Computed values

Within r²SCAN+SOC, Cs2CaZn2S4 (C2/m) is found to have a unit cell volume of 480.7 Å³, a number of atoms in the cell of 18 and a volume per atom of 26.70 Å³.

Within r²SCAN+rVV10, monoclinic C16H13BrOS (Cc, no. 9) is found to have a unit-cell volume (128 atoms) of 1326 Å³.

monoclinic Br6CsIn2Rb (Cm, no. 8) was studied in r2SCAN, where its conventional cell volume equals 864.7 Å³, its number of atoms in the cell equals 20 and its volume per atom equals 43.24 Å³.

cubic AlBaF6Na (F-43m, no. 216) was studied in r2SCAN, where its volume of the unit cell (36 atoms) equals 520.6 Å³ and its volume per atom equals 14.46 Å³.

Within MACE-MPA-0+D3(BJ) (machine-learned potential), orthorhombic LuO9Ta3 (Pnma, no. 62) is found to have a cell volume V (Z = 4) of 596.3 Å³.

Within PET-OMat-S (machine-learned potential), hexagonal Nb3Ta4 (P6/mmm, no. 191) is found to have a cell volume of 131.1 Å³, a number of formula units Z of 1 and a volume per atom of 18.72 Å³.

monoclinic ClO3RbRe (P21/m, no. 11) was studied in r2SCAN, where its volume of the conventional unit cell equals 253.6 Å³, its number of atoms in the cell equals 12 and its volume per atom equals 21.14 Å³.

cubic CuOZn3 (Pm-3m, no. 221) was studied in BEEF-vdW, where its volume of the unit cell (5 atoms) equals 72.81 Å³.

monoclinic Lu2Si4TaW2 (P21/c, no. 14) was studied in PBE, where its unit cell volume equals 299.7 Å³ and its number of atoms in the cell equals 18.

tetragonal CaNi3Sc2 (P4/mmm, no. 123) was studied in SevenNet-l3i5 (machine-learned potential), where its unit cell volume equals 105.4 Å³, its number of atoms in the cell equals 6 and its volume per atom equals 17.56 Å³.

hexagonal AgCo4Ni (P-6m2, no. 187) was studied in HSEsol, where its unit-cell volume equals 75.15 Å³ and its number of formula units Z equals 1.

Within r2SCAN, tetragonal AlLaLi2O4 (I-42m, no. 121) is found to have a unit cell volume of 179.8 Å³ and a number of atoms in the cell of 16.

Within r²SCAN+rVV10, CuTiS2 (P2/m) is found to have a unit cell volume of 129.3 Å³ and a number of atoms in the cell of 8.

Within CHGNet 0.3.0 (machine-learned potential), 2H-AlP is found to have a conventional cell volume of 83.64 Å³ and a number of atoms in the cell of 4.

trigonal AlAs3GaIn (P3m1, no. 156) was studied in r2SCAN, where its conventional cell volume (6 atoms) equals 147.8 Å³.

Within PBEsol, monoclinic AlAs4Ga2In (Pm, no. 6) is found to have a cell volume (8 atoms) of 192.2 Å³.

Within r²SCAN+D3(BJ)-ATM, CaLuRh2 (Cmmm) is found to have a cell volume (Z = 2) of 151.1 Å³.

tetragonal InS (I4/mcm, no. 140) was studied in MACE-MPA-0 (machine-learned potential), where its unit cell volume equals 432.0 Å³ and its number of formula units Z equals 8.

hexagonal AgCeSn (P63mc, no. 186) was studied in SevenNet-l3i5 (machine-learned potential), where its volume of the unit cell (Z = 2) equals 153.3 Å³.

tetragonal Al4CuIr3 (P4/mmm, no. 123) was studied in PBEsol, where its unit cell volume equals 105.9 Å³, its number of formula units Z equals 1 and its volume per atom equals 13.23 Å³.

CaLa3InSnGe4 (Pm) was studied in r2SCAN, where its volume of the unit cell equals 260.9 Å³ and its number of formula units Z equals 1.

Within HSE06+D3(BJ), triclinic C6H8Cl4Hg2N2 (P-1, no. 2) is found to have a unit cell volume (22 atoms) of 305.6 Å³.

triclinic B4K2O7 (P-1, no. 2) was studied in r2SCAN, where its unit cell volume (52 atoms) equals 622.4 Å³.

bcc In was studied in PBEsol, where its conventional cell volume (2 atoms) equals 51.73 Å³.

Within PET-OMat-S+D3(BJ) (machine-learned potential), Rh2Bi2SeS (P21) is found to have a cell volume of 241.1 Å³ and a number of atoms in the cell of 12.

orthorhombic BaMg7Zn5 (Imm2, no. 44) was studied in r2SCAN, where its unit cell volume (Z = 2) equals 533.0 Å³ and its volume per atom equals 20.50 Å³.

Within r2SCAN, orthorhombic Ag3BiSe4 (Pmm2, no. 25) is found to have a unit cell volume (Z = 1) of 227.1 Å³ and a volume per atom of 28.39 Å³.

Mg4ZrSnO8 (P2/m) was studied in rigid-ion Morse (force field), where its volume of the conventional unit cell (14 atoms) equals 159.5 Å³.

Pt7Te13 (P3) was studied in r²SCAN+rVV10, where its unit-cell volume (20 atoms) equals 520.6 Å³.

orthorhombic Al6Co5Pd (Cmmm, no. 65) was studied in PBEsol, where its volume of the unit cell (24 atoms) equals 282.3 Å³ and its volume per atom equals 11.76 Å³.

D4-ordered AgSbTe2 was studied in PBE, where its conventional cell volume (64 atoms) equals 1832 Å³ and its volume per atom equals 28.63 Å³.

Within r2SCAN, Ta2MoRh (P4/mmm) is found to have a volume of the conventional unit cell of 65.08 Å³, a number of atoms in the cell of 4 and a volume per atom of 16.27 Å³.